DFT results

Within r²SCAN with HSE06 band edges, ScRh3 on ZnO(0001) (remark: this method failed its lab check) is found to have a Schottky barrier height for electrons of -0.31 eV and a Schottky barrier height for holes of 2.81 eV. Within r²SCAN+rVV10 with HSE06 band edges, Im-3m Ta(110) on C2/c PrNbO4(010) (remark: this method failed a lab check: a barrier's change between two metals on one substrate; 4f levels left out) is found to have a Schottky barrier height for electrons of 0.48 eV and a Schottky barrier height for holes of 4.75 eV.